Simulation summary

Bi3 Pd3 Y1 (Pmm2) was studied in r2SCAN+rVV10, where its unit cell volume equals 159.4 Å³ and its number of atoms in the cell equals 7.